According to r²SCAN+rVV10, ScAs3S6 (P21/m, #11) has an energy offset between the first and second valence bands of 0.47 eV. According to self-consistent phonons (a learned potential corrected by r²SCAN+rVV10, on DFT's structure as the potential relaxed it when warm), Ag2Mg2CdTe4 (P-3m1, #164) (temperature: 300) has a SCPH lowest static phonon frequency of the superlattice at room temperature with an interatomic potential corrected to the r2SCAN level of 9 cm-1, a static frequency of the softest cell-doubling mode at room temperature (SCPH, r2SCAN-corrected potential) of 9 cm-1, a static SCPH frequency of the lowest zone-center optical mode at room temperature using an r2SCAN-corrected MLIP of 31 cm-1, a static ω of the lowest optical phonon at Γ (if polar, T = 300 K, SCPH, r²SCAN-corrected ML potential) of 31 cm-1, an anharmonicity measure σ at room temperature from SCPH with an r2SCAN+rVV10-corrected potential of 0.39 and a SCPH volume V at room temperature with an interatomic potential corrected to the r2SCAN level of 26.24 Å^3/atom. At the r²SCAN level, Au2Zn3Sn2 (P63/mmc, #194) shows a resistivity–mean free path product along the worst axis of 14.4 ×10⁻¹⁶ Ω m². According to r²SCAN with HSE06 band edges, a Sr_{In} center in bixbyite indium(III) oxide (Ia-3, #206) (at (0, 0, 0) on Wyckoff site 8a, growth optimized to form this defect) has a formation energy ΔEf with the Fermi level at the center of the bandgap of 2.34 eV. According to r²SCAN+rVV10, BaSrNiCu (R3m, #160) has an optical absorption per unit volume of a small spherical particle in water between 400 and 700 nm of 27 μm²/μm³ and an optical absorption per unit volume of a small spherical particle in water between 700 and 1350 nm of 9.8 μm²/μm³. At the r²SCAN+rVV10 level, Bi2SnTe5 (C2/m, #12) shows a density of 7.12 g/cm^3, a formation energy ΔEcp relative to the most competing phases of 37 meV/atom and an atomisation energy per atom of 2.84 eV atom⁻¹. At the HSE06 + SOC level, holes in AuInS (P21/c, #14) shows a S (600 K, doping 1e+18 cm⁻³) of 633 uV/K, a S (600 K, doping 1e+19 cm⁻³) of 436 uV/K, a S (600 K, doping 1e+20 cm⁻³) of 250 uV/K and a S (600 K, doping 1e+21 cm⁻³) of 100 uV/K. According to r²SCAN, GdAuTe2 (P-421m, #113) has a density of 8.59 g/cm^3, a formation energy ΔEcp relative to the most competing phases of 59 meV/atom and an atomisation energy per atom of 4.00 eV atom⁻¹. According to HSE06 + SOC, the Al0.3125In0.6875As/GaSb heterojunction on a (110) InAs substrate has a CBO (GaSb relative to Al0.3125In0.6875As) of 0.697 eV, a VBO (Al0.3125In0.6875As relative to GaSb) of -0.724 eV, a calculated band gap Eg of Al0.3125In0.6875As of 0.647 eV and a calculated band gap Eg of GaSb of 0.619 eV. At the r²SCAN+rVV10 shifted to the HSE06 gap level, Ca2MgBr6 (C2/m) shows a photon energy hν at the 1 per micron onset of direct absorption of 5.58 eV, a calculated optical absorption onset relative to Eg of 0.19 eV, a photon energy hν at the 10 per micron onset of direct absorption of 6.27 eV, a direct-transition absorption coefficient α(589 nm) of 0.00 per μm and a limiting efficiency of a 0.5-micrometre-thick solar cell based on the direct absorption spectrum of 0.0 %. According to r²SCAN, RbURuO6 (Imma, #74) has a dNN(Ru–O) of 1.87 angstrom, a dNN(U–O) of 2.05 angstrom and a dNN(Rb–O) of 3.17 angstrom. According to r²SCAN, UCo2 (Fd-3m, #227) has a principal component of the electric field gradient at the uranium site of 0.00 ×10²¹ V/m², a principal component of the electric field gradient at the cobalt site of -2.08 ×10²¹ V/m², a ηQ(Co) of 0.00, a size of the Co NMR quadrupolar coupling CQ of 21.1 MHz and a highest nuclear quadrupole resonance frequency of cobalt of 4.53 MHz. At the r²SCAN+U level, ZnCrRhO4 (Imma) (at 600 K) shows a lattice heat conductivity of 21 W/(m K), a κ_lat without phonon-isotope scattering of 21 W/(m K), a κ_lat (grain size 100 nm) of 11 W/(m K), a phononic thermal diffusivity of 5.9 mm²/s, a CV/V of 3.57 MJ/(m³ K) and a heat-capacity-weighted mean anharmonic linewidth relative to frequency (%) of 1.0. According to r²SCAN+rVV10, Y2SiCl2 (P-3m1, #164) (absolute temperature 300 K) has a lattice heat conductivity of 7.8 W/(m K), a κ_lat without phonon-isotope scattering of 8.0 W/(m K), a κ_lat (grain size 100 nm) of 5.4 W/(m K), a phononic thermal diffusivity of 5.3 mm²/s, a CV/V of 1.48 MJ/(m³ K) and a heat-capacity-weighted mean anharmonic linewidth relative to frequency (%) of 0.95. According to r²SCAN+rVV10, K4Ac3PaS8 (R-3m, #166) has a ΔHf of -2.05 eV atom⁻¹. According to rVV10, ordered Hf0.25Zr0.75S0.75Se1.25 (P3m1, #156) (remark: doubtful: the gap is so narrow that the bands may be inverted) has a directional harmonic mean hole mass ⟨1/mh*⟩⁻¹ of 0.269 m_e. At the HSE06 level, molybdenum(VI) oxide (MoO3) (Pc, #7) shows an electronic part of the relative permittivity (εel) of 4.83, a refraction index of 2.20, an optical anisotropy Δn of 0.258, a R (below Eg) of 0.140 and an electronic contribution to the polarizability of 7.27 Å³ per formula unit. Experimentally, MoO3 (Pnma) has an electronic permittivity of 5.7 and a refractive index of 2.3. According to HSE06, ordered GaMo0.5W0.5O4F (P-4m2, #115) (+0.8% strain applied along the [100] axis) has a softest optical mode frequency at q = 0 (negative if unstable) of -28.27 cm-1. At the PET-OMAD-S (machine-learned potential) level, ordered Sn0.25Si0.75O2 (P2/m, #10) shows a V/N of 8.9 Å^3/atom. At the r²SCAN level, amorphous Al0.56Si0.26Zn0.18O1.54 (remark: a learned potential made the glass) shows a static relative permittivity of 7.696. At the r²SCAN level, CaLaB12 (P4/mmm) (remark: metallic, and in good metals electrons carry most of the heat) shows a Pugh's ratio B/G of 1.46, a longitudinal acoustic velocity of 9.45 km s⁻¹, a transverse acoustic velocity of 5.66 km s⁻¹, a mean sound velocity vm of 6.26 km s⁻¹, a Debye temp. of 860 K and a minimum lattice contribution to the thermal conductivity of 2.5 W/(m K). According to r²SCAN, TaNb6Pd (Pm-3, #200) has a reflectance at 450 nm of 60 %, a reflectance at 550 nm of 66 %, a reflectance at 633 nm of 68 % and a reflectance at 650 nm of 68 %. At the HSE06 + SOC level, negative charge carriers (e⁻) in Cs2NaAsO4 (P21/m, #11) shows a S (900 K, doping 1e+18 cm⁻³) of -519 uV/K, a S (900 K, doping 1e+19 cm⁻³) of -323 uV/K and a S (900 K, doping 1e+20 cm⁻³) of -144 uV/K. According to HSE06, Ba4CaHf3O12 (Im-3m, #229) has a calculated energy gap for one spin direction of 5.96 eV. At the WC level, MnAs2O6 (P-31m, #162) (moments aligned ↑↑↓) shows a magnetization M of 0.19 μB/atom. According to HSE06, C6H20N2O9Pt (P-1, #2) has a calculated Eg of 4.67 eV. At the r²SCAN level, a neutral Ag vacancy (site 1 of 2) in Ag3Sn (I4/mmm) (32-atom cell) shows a mean radial shift ⟨Δr⟩ of the defect's first neighbours (negative if inward) of -0.034 angstrom and a maximum change in position of a host atom of 0.042 angstrom. At the r²SCAN level, La4FeOS6 (Cm, #8) (absolute temperature 600 K) shows a lattice thermal conductivity κL in the a direction of 0.50 W/(m K), a κL,b of 0.52 W/(m K) and a lattice thermal conductivity along the c axis of 0.55 W/(m K). According to r²SCAN, Ba5Mg4Si4 (I4/m, #87) (remark: elastically unstable) has a density of 3.79 g/cm^3. According to r²SCAN, TiTa3 (P4/mmm, #123) has an unscreened Drude plasma energy of 6.25 eV, a smallest principal value of unscreened ħω_p of 6.13 eV, a lowest plasmon energy ħω_pl of 13.86 eV, a plasmonic figure of merit −ε′/ε″ at 633 nm of 0.75, a solar absorptance of an opaque sample of 34 % and a luminous transmittance T_lum for a 10 nm thin film of 46 %. At the r²SCAN level, barium hydroxybromide (Ba(OH)Br) (Pnma, #62) shows a barium phonon band centre of 87 cm-1, an oxygen phonon band centre of 326 cm-1, a hydrogen phonon band centre of 1522 cm-1 and a bromine phonon band centre of 77 cm-1. At the PBEsol level, ordered ZnGe0.5Si0.5As2 (I-4, #82) (remark: doubtful) shows a static dielectric constant κ of 16.3.